DFT results

CdMg5S6 (C2/m) / HSE06, with r2SCAN's spin-orbit correction / calculated photodiode band gap: 3.07 eV
CdSbS2Br (C2/m) / HSE06, with r2SCAN's spin-orbit correction / calculated photodiode band gap: 2.28 eV
InSbS (C2/m) / HSE06, with r2SCAN's spin-orbit correction / calculated photodiode band gap: 1.35 eV